DFT-r2SCAN run on ZrIrPtZn (I-4m2) finished: unit cell volume = 127.4 Å³, number of atoms in the cell = 8
r2SCAN+rVV10 run on Cs2LiBiBr6 (P-3m1) finished: unit cell volume (10 atoms) = 341.6 Å³, volume per atom = 34.16 Å³
SevenNet-0 (machine-learned potential) run on Ag2V3S6Se (P-62m) finished: unit cell volume (12 atoms) = 210.1 Å³, volume per atom = 17.51 Å³
rVV10 run on GaAlTeS2 (Cmc21) finished: unit cell volume (Z = 4) = 473.0 Å³
DFT (LDA) run on KBrCl2 (P63/mmc) finished: unit cell volume (8 atoms) = 295.5 Å³, volume per atom = 36.93 Å³
SevenNet-l3i5 (machine-learned potential) run on ScCu2AlO4 (P-3m1) finished: unit cell volume = 92.98 Å³, number of formula units Z = 1
DFT-PBEsol run on HfSi2O6 (C222) (remark: doubtful) finished: unit cell volume (18 atoms) = 305.2 Å³
PET-OMat-S (machine-learned potential) run on Ca2AuZn3 (Cm) finished: unit cell volume = 259.7 Å³, number of formula units Z = 2, volume per atom = 21.64 Å³
DFT-PBEsol run on CaMg2Sb2 (P-3m1) finished: unit cell volume (5 atoms) = 139.3 Å³
MACE-MPA-0 (machine-learned potential) run on ScSbO4 (I41/a) finished: unit cell volume = 276.9 Å³, number of atoms in the cell = 24, volume per atom = 11.54 Å³
DFT (LDA) run on D03 TaW3 finished: unit cell volume (16 atoms) = 251.4 Å³
PET-MAD-S 1.6 (machine-learned potential) run on Li2Se2SbPS2 (Pm) finished: unit cell volume = 521.9 Å³, number of atoms in the cell = 24
PET-OMat-S (machine-learned potential) run on GeSiO4 (P63) finished: unit cell volume = 204.3 Å³, number of formula units Z = 2
DFT (LDA) run on CdZn4Se4Te (R3m) finished: unit cell volume (hexagonal axes, 30 atoms) = 717.8 Å³, volume per atom = 23.93 Å³
DFT-r2SCAN run on WRu2In (Fm-3m) finished: unit cell volume (16 atoms) = 247.9 Å³
DFT-PBEsol run on NaBiS2 (Fdd2) finished: unit cell volume = 733.5 Å³, number of formula units Z = 8
DFT-HSE06 run on IrP3O9 (P-1) finished: unit cell volume = 373.9 Å³, number of formula units Z = 2
HISS run on VCu (P4/mmm) finished: unit cell volume (Z = 1) = 24.78 Å³
DFT-r2SCAN run on LiBeBO3 (Cc) finished: unit cell volume = 187.2 Å³, number of formula units Z = 4
B3LYP run on L12 scandium trialuminide finished: unit cell volume = 69.84 Å³, number of atoms in the cell = 4
DFT-PBE run on TaZrN2 (P3m1) finished: unit cell volume (Z = 1) = 57.03 Å³
DFT-HSE06 run on PbO (lead(II) oxide) (P4/nmm) finished: unit cell volume (4 atoms) = 89.32 Å³
MACE-MPA-0 (machine-learned potential) run on TaNi3Si5 (Imm2) finished: unit cell volume = 253.6 Å³, number of formula units Z = 2
DFT-HSE06 run on c-Zr3N4 (I-43d) finished: unit cell volume = 306.0 Å³, number of atoms in the cell = 28, volume per atom = 10.93 Å³
BLYP run on TiRh7 (Fm-3m) finished: unit cell volume = 476.2 Å³, number of atoms in the cell = 32, volume per atom = 14.88 Å³
DFT-PBEsol run on V2NiSi2 (C2/m) finished: unit cell volume = 248.6 Å³, number of formula units Z = 4, volume per atom = 12.43 Å³
DFT-r2SCAN run on KCd2InTe4 (I-42m) finished: unit cell volume (16 atoms) = 625.1 Å³
DFT-PBEsol run on GeSi2 (I-4m2) finished: unit cell volume (Z = 4) = 249.8 Å³
r2SCAN+rVV10 run on CsLuS2 (R-3m) finished: unit cell volume (hexagonal axes) = 327.5 Å³, number of formula units Z = 3
DFT-r2SCAN run on K2Sr3O4 (R-3m) finished: unit cell volume (hexagonal axes, Z = 3) = 586.4 Å³
DFT-r2SCAN run on La6IrO12 (R-3) finished: unit cell volume (hexagonal axes, Z = 3) = 912.0 Å³
DFT-HSE06 run on NbCu2Ag (P4/mmm) finished: unit cell volume = 59.81 Å³, number of formula units Z = 1, volume per atom = 14.95 Å³